DFT results

| compound | space group | case | functional | remark | result |
|---|---|---|---|---|---|
| hexagonal La2O3 | P-3m1 | Zr on La's site next to a vacancy of La | PBE0 | the host may rearrange around Zr_La–v_La(-4); Zr_La–v_La(-4) may not be converged | (−3/−4) thermodynamic transition level above the valence band edge 5.58 eV |
| ordered Mg0.5Cd0.5Se | R3m, no. 160 | antisite cadmium on the selenium sublattice, on the 3a site, fractional coordinates 0, 0, 0.88 | DFT-HSE06 | further charges may be stable | (+3/+2) thermodynamic transition level above the valence band edge 0.03 eV; (+3/+2) thermodynamic transition level below the conduction band edge 2.28 eV; (+2/0) thermodynamic transition level above the valence band edge 1.62 eV; (+2/0) thermodynamic transition level below the conduction band edge 0.69 eV |
| Li5TlO4 | P4_2/nmc, no. 137 | interstitial hydrogen atom | DD-RSH-CAM | further charges may be stable | (+1/0) thermodynamic transition level above the valence band edge 4.01 eV; (+1/0) thermodynamic transition level below the conduction band edge 0.87 eV; (0/−1) thermodynamic transition level above the valence band edge 4.41 eV; (0/−1) thermodynamic transition level below the conduction band edge 0.47 eV |
| W2O3(PO4)2 | Pnma | Cl on O's site, site 4c at 0.49 0.25 0.11 | DFT-HSE06 | further charges may be stable | (+1/0) thermodynamic transition level above the valence band edge 3.29 eV; (+1/0) thermodynamic transition level below the conduction band edge 0.67 eV |
| Mg2C | Fm-3m | Li on Mg's site | r2SCAN with HSE06 band edges | - | (0/−1) thermodynamic transition level above the valence band edge 0.09 eV; (0/−1) thermodynamic transition level below the conduction band edge 1.31 eV |
| Ruddlesden-Popper SrLa2Al2O7 | - | oxygen vacancy, on the 2b lattice site at 0, 0, 0.5 | r2SCAN with HSE06 band edges | further charges may be stable | (+2/+1) thermodynamic transition level above the valence band edge 3.64 eV; (+2/+1) thermodynamic transition level below the conduction band edge 0.74 eV; (+1/0) thermodynamic transition level above the valence band edge 4.19 eV; (+1/0) thermodynamic transition level below the conduction band edge 0.19 eV |
| orthorhombic tungstic oxide | Pbcn, no. 60 | oxygen vacancy, Wyckoff 8d, x = 0.22, y = 0.49, z = 0.01 | DFT-HSE06 | further charges may be stable | (+2/+1) thermodynamic transition level above the valence band edge 2.86 eV; (+2/+1) thermodynamic transition level below the conduction band edge 0.02 eV; (+1/0) thermodynamic transition level above the valence band edge 2.88 eV; (+1/0) thermodynamic transition level below the conduction band edge 0.00 eV |
| monoclinic zirconium oxide | P2_1/c, no. 14 | aluminum substitutional on zirconium paired with a carbon substitutional on oxygen | PBE0 | the host may rearrange around Al_Zr–C_O(+5); Al_Zr–C_O(+5) may not be converged | (+5/+3) thermodynamic transition level above the valence band edge 2.62 eV |
| beta-gallia | C2/m, no. 12 | oxygen vacancy, 4i position, fractional coordinates 0.16, 0, 0.61 | DFT-HSE06 | further charges may be stable | (+2/0) thermodynamic transition level above the valence band edge 2.93 eV; (+2/0) thermodynamic transition level below the conduction band edge 1.28 eV |
| corundum (aluminium oxide) | - | gallium substitutional on aluminum paired with an interstitial hydrogen atom | DFT-r2SCAN | - | (+1/−1) thermodynamic transition level above the valence band edge 4.47 eV |
| wurtzite AlN | P63mc | Mg on Al's site next to a vacancy of N | DFT-HSE06 | - | (+2/+1) thermodynamic transition level above the valence band edge 1.21 eV; (+2/+1) thermodynamic transition level below the conduction band edge 4.39 eV; (+1/0) thermodynamic transition level above the valence band edge 1.47 eV; (+1/0) thermodynamic transition level below the conduction band edge 4.13 eV; (0/−1) thermodynamic transition level above the valence band edge 4.85 eV; (0/−1) thermodynamic transition level below the conduction band edge 0.75 eV |
| wurtzite aluminium antimonide | - | silicon substitutional on aluminum | r2SCAN+rVV10 with HSE06 band edges | - | (+1/0) thermodynamic transition level above the valence band edge 1.29 eV; (+1/0) thermodynamic transition level below the conduction band edge 0.35 eV; (0/−1) thermodynamic transition level above the valence band edge 1.31 eV; (0/−1) thermodynamic transition level below the conduction band edge 0.32 eV |
| Zn2SnSiP4 | I-4 | Si vacancy | r2SCAN with HSE06 band edges | further charges may be stable | (+2/+1) thermodynamic transition level above the valence band edge 0.10 eV; (+2/+1) thermodynamic transition level below the conduction band edge 1.84 eV; (+1/0) thermodynamic transition level above the valence band edge 0.43 eV; (+1/0) thermodynamic transition level below the conduction band edge 1.52 eV; (0/−2) thermodynamic transition level above the valence band edge 1.94 eV; (0/−2) thermodynamic transition level below the conduction band edge 0.01 eV |
| BeSiAsP | I212121 | As vacancy | DFT-HSE06 | - | (+1/0) thermodynamic transition level above the valence band edge 0.84 eV; (+1/0) thermodynamic transition level below the conduction band edge 0.69 eV; (0/−1) thermodynamic transition level above the valence band edge 1.35 eV; (0/−1) thermodynamic transition level below the conduction band edge 0.18 eV |
| GeO | Pca21 | Mg on Ge's site | r2SCAN+rVV10 with HSE06 band edges | - | (0/−1) thermodynamic transition level above the valence band edge 1.87 eV; (0/−1) thermodynamic transition level below the conduction band edge 0.84 eV; (−1/−2) thermodynamic transition level above the valence band edge 1.91 eV; (−1/−2) thermodynamic transition level below the conduction band edge 0.80 eV |
| hexagonal gallium(III) nitride | - | fluorine substitutional on nitrogen paired with the gallium vacancy | DFT-HSE06 | - | (+2/+1) thermodynamic transition level above the valence band edge 0.48 eV; (+2/+1) thermodynamic transition level below the conduction band edge 2.72 eV; (+1/0) thermodynamic transition level above the valence band edge 1.09 eV; (+1/0) thermodynamic transition level below the conduction band edge 2.10 eV; (0/−1) thermodynamic transition level above the valence band edge 1.53 eV; (0/−1) thermodynamic transition level below the conduction band edge 1.67 eV |